Calculated properties

| crystal | space group | system | method | remark | result |
|---|---|---|---|---|---|
| NaAg(NO2)2 (silver sodium nitrite) | Fdd2 | - | r²SCAN | - | elastic constant C11 21.9 GPa; elastic constant C12 22.2 GPa; elastic constant C13 15.0 GPa; elastic constant C22 52.5 GPa; elastic constant C23 20.4 GPa; elastic constant C33 92.9 GPa |
| SrMg2Cd4 | I4/mmm | - | r²SCAN | - | average volume of strontium atoms by Bader partitioning 20.3 Å³; average volume of magnesium atoms by Bader partitioning 8.3 Å³; average volume of cadmium atoms by Bader partitioning 32.6 Å³ |
| cubic cesium lithium molybdate | - | - | r²SCAN | - | electron effective mass m* 3.00 m_e |
| ordered PbSi0.5Ge1.5 | P3m1 | - | PBEsol | - | second-order elastic constant C33 92.71 GPa; second-order elastic constant C44 23.29 GPa; Poisson's ratio (Voigt–Reuss–Hill average) 0.285; longitudinal wave velocity of the polycrystalline aggregate 3.562 km s⁻¹; isotropic aggregate VS 1.954 km s⁻¹; Debye characteristic temperature from elastic data 213.8 K |
| Cs3Tl3CdCl8 | R-3m | - | r²SCAN+rVV10 | - | calculated lowest direct bandgap 3.99 eV; calculated band gap with SOC 3.72 eV |
| CsTeSe3 | P21/c | Sb at the Se position (Sb_Se), site 4e at 0.45 0.2 0.58 | r²SCAN+rVV10 with HSE06 band edges | - | donor level (+1/0) above Ev 0.05 eV; donor level (+1/0) below Ec 1.26 eV; acceptor level (0/−1) above Ev 0.26 eV; acceptor level (0/−1) below Ec 1.04 eV |
| Sr2Sn2Bi | Cmmm | - | r²SCAN+rVV10 | - | resistivity–mean free path product along the worst axis 50.5 ×10⁻¹⁶ Ω m² |
| Ac2Rh | R-3m | - | r²SCAN+rVV10 | - | imaginary dielectric function ε2 (interband only) at 0.5 eV 45; imaginary dielectric function ε2 (interband only) at 0.75 eV 23; imaginary dielectric function ε2 (interband only) at 1 eV 23; imaginary dielectric function ε2 (interband only) at 1.25 eV 19; imaginary dielectric function ε2 (interband only) at 1.5 eV 18; imaginary dielectric function ε2 (interband only) at 2 eV 17 |
| Ba2CuO2Br | R-3m | at 300 K | r²SCAN+rVV10 | - | median mean free path of heat-carrying phonons 21 nm; median heat-carrier speed 1.9 km s⁻¹; τ_median of heat-conducting phonons 11 ps |
| Fr3Ca2I2Cl5 | I4/mmm | - | r²SCAN shifted to the HSE06 gap+SOC | - | long-wavelength index of refraction 1.76; optical dielectric constant 3.08; refractive index at 589 nm 1.79; optical anisotropy Δn in the long-wavelength limit 0.015; 589 nm birefringence 0.017; νd 34 |
| wolframite indium niobate | - | H at an interstitial site (H_i) | r²SCAN with HSE06 band edges | further charges may be stable | donor level (+1/0) above Ev 4.15 eV; donor level (+1/0) below Ec 0.65 eV |
| calcite-type scandium borate | - | neutral O vacancy (V_O), O-rich | r²SCAN | - | energy of formation with atoms fixed at their unrelaxed positions 7.09 eV; change in total magnetization 0.0 μ_B |
| V8ReGe (3 0 1) | P2/m | - | PBEsol | - | surface formation energy 2.87 J/m² |
| CoPtAg2Al4 | P4mm | - | LDA | - | electronic density of states near the Fermi level (within about 0.2 eV) 0.387 states/eV per atom; spin polarization near the Fermi level -11.89 %; largest single-site spin moment (m_max) 0.458 μ_B |
| Sr2GeO4 | I4/mmm | - | r²SCAN | - | average volume of strontium atoms by Bader partitioning 16.0 Å³; average volume of germanium atoms by Bader partitioning 6.1 Å³; average volume of oxygen atoms by Bader partitioning 13.2 Å³ |
| NiPt2Cu | P4/mmm | - | r²SCAN | - | imaginary dielectric function ε2 (interband only) at 3 eV 12; imaginary dielectric function ε2 (interband only) at 5 eV 4.9 |
| Ba2Pd4AuGe3 | P-4m2 | - | r²SCAN | - | unscreened plasma frequency 4.21 eV; root-mean-square Fermi velocity 5.48 ×10⁵ m/s; product of resistivity and mean free path 15.9 ×10⁻¹⁶ Ω m²; lowest plasma frequency ωp 2.68 eV; ωp,max 4.80 eV; product of resistivity and electron mean free path along the most favourable axis 12.3 ×10⁻¹⁶ Ω m² |
| Ca2CeThAs4 | P2/m | - | r²SCAN+rVV10 | - | nearest-neighbour bond length d(Ce–As) 2.93 Å; nearest-neighbour bond length d(Th–As) 2.96 Å; nearest-neighbour bond length d(Ca–As) 3.02 Å |
| Hf3ZrNi2Ga6 | R3m | - | r²SCAN | - | mean atomic volume 15.8 Å3/atom |
| Cu2ZnCl4 | I-42m | - | HSE06 | - | calculated lowest direct bandgap 3.18 eV |
| Tl4VCl6 | P4/mnc | - | r²SCAN+U+rVV10 | - | magnetic moment 0.00 μB per atom |
| Sr2ScWO6 | P-1 | - | r²SCAN+U | - | energy above the convex hull 0.0 meV per atom; ρ_calc 6.40 g/cm^3 |
| La2Pd4ZnSi3 | P-4m2 | - | r²SCAN | - | imaginary dielectric function ε2 (interband only) at 3 eV 8.2; imaginary dielectric function ε2 (interband only) at 5 eV 6.9 |
| LiSr2AgSb2 | P-6m2 | - | BEEF-vdW | - | minimum optical phonon frequency ω_min at the Γ point (imaginary modes negative) 35.91 cm⁻¹ |